Simulation summary

crystal; space group; method; result
LaMgSiB3; I4/mmm; DFT (r2SCAN); "r2SCAN electron-phonon resistivity at 300 K in the lowest-resistivity direction 11.24 μΩ cm; resistivity anisotropy ρ_max/ρ_min (r2SCAN) 2.03; phonon contribution to the resistivity at 77 K (Ziman formula, r2SCAN meta-GGA) 1.53 μΩ cm; temperature coefficient of resistivity (TCR) due to electron-phonon scattering at 300 K 0.461 % per K; τ_Drude (300 K, r2SCAN) 27.0 fs; ħω_p (r²SCAN) 3.66 eV"
YbAlSi; I41md; DFT (r2SCAN); "r2SCAN electron-phonon resistivity at 300 K in the lowest-resistivity direction 23.84 μΩ cm; resistivity anisotropy ρ_max/ρ_min (r2SCAN) 1.13; ρph(77 K) from Ziman's resistivity formula 4.34 μΩ cm; temperature coefficient of the phonon-limited resistivity at 300 K in r2SCAN 0.364 % per K; τ_Drude (300 K, r2SCAN) 17.9 fs; ħω_p (r²SCAN) 3.26 eV"
CaAg2; Imma; DFT (r2SCAN); r2SCAN electron-phonon resistivity at 300 K in the lowest-resistivity direction 5.81 μΩ cm
hexagonal NbB2; -; DFT (r2SCAN); "r2SCAN electron-phonon resistivity at 300 K in the lowest-resistivity direction 9.90 μΩ cm; resistivity anisotropy ρ_max/ρ_min (r2SCAN) 1.01; ρph(77 K) from Ziman's resistivity formula 0.94 μΩ cm; temperature coefficient of the phonon-limited resistivity at 300 K in r2SCAN 0.44 % per K; τ_Drude (300 K, r2SCAN) 6.6 fs; ħω_p (r²SCAN) 8.66 eV"
LaCl2; I4/mmm; DFT (r2SCAN); "r2SCAN electron-phonon resistivity at 300 K in the lowest-resistivity direction 23.97 μΩ cm; resistivity anisotropy ρ_max/ρ_min (r2SCAN) 57.91; phonon contribution to the resistivity at 77 K (Ziman formula, r2SCAN meta-GGA) 6.52 μΩ cm; temperature coefficient of the phonon-limited resistivity at 300 K in r2SCAN 0.35 % per K; τ_Drude (300 K, r2SCAN) 17.6 fs; ħω_p (r²SCAN) 2.79 eV"
Ni3Si; Pm-3m; DFT (r2SCAN); "r2SCAN electron-phonon resistivity at 300 K in the lowest-resistivity direction 36.36 μΩ cm; resistivity anisotropy ρ_max/ρ_min (r2SCAN) 1; ρph(77 K) from Ziman's resistivity formula 5.07 μΩ cm; temperature coefficient of the phonon-limited resistivity at 300 K in r2SCAN 0.37 % per K; τ_Drude (300 K, r2SCAN) 34.7 fs; ħω_p (r²SCAN) 1.97 eV"
RhTe2; Pnma; DFT (r2SCAN); "r2SCAN electron-phonon resistivity at 300 K in the lowest-resistivity direction 33.77 μΩ cm; resistivity anisotropy ρ_max/ρ_min (r2SCAN) 5.64; phonon contribution to the resistivity at 77 K (Ziman formula, r2SCAN meta-GGA) 10.82 μΩ cm; temperature coefficient of the phonon-limited resistivity at 300 K in r2SCAN 0.354 % per K; τ_Drude (300 K, r2SCAN) 18.3 fs; ħω_p (r²SCAN) 2.11 eV"
IrSn2; Fm-3m; DFT (r2SCAN); "r2SCAN electron-phonon resistivity at 300 K in the lowest-resistivity direction 15.18 μΩ cm; resistivity anisotropy ρ_max/ρ_min (r2SCAN) 1; phonon contribution to the resistivity at 77 K (Ziman formula, r2SCAN meta-GGA) 2.91 μΩ cm; temperature coefficient of the phonon-limited resistivity at 300 K in r2SCAN 0.35 % per K; τ_Drude (300 K, r2SCAN) 8.9 fs; ħω_p (r²SCAN) 6.00 eV"
tetragonal Zr2Cu; -; DFT (r2SCAN); "r2SCAN electron-phonon resistivity at 300 K in the lowest-resistivity direction 31.67 μΩ cm; resistivity anisotropy ρ_max/ρ_min (r2SCAN) 1.31; phonon contribution to the resistivity at 77 K (Ziman formula, r2SCAN meta-GGA) 6.83 μΩ cm; temperature coefficient of the phonon-limited resistivity at 300 K in r2SCAN 0.348 % per K; τ_Drude (300 K, r2SCAN) 9.7 fs; ħω_p (r²SCAN) 3.83 eV"
ScMgIr2; Fm-3m; DFT (r2SCAN); "r2SCAN electron-phonon resistivity at 300 K in the lowest-resistivity direction 3.55 μΩ cm; resistivity anisotropy ρ_max/ρ_min (r2SCAN) 1; phonon contribution to the resistivity at 77 K (Ziman formula, r2SCAN meta-GGA) 0.61 μΩ cm; temperature coefficient of the phonon-limited resistivity at 300 K in r2SCAN 0.361 % per K; τ_Drude (300 K, r2SCAN) 26.6 fs; ħω_p (r²SCAN) 7.19 eV"
LaAu5In; I-4m2; DFT (r2SCAN); r2SCAN electron-phonon resistivity at 300 K in the lowest-resistivity direction 27.53 μΩ cm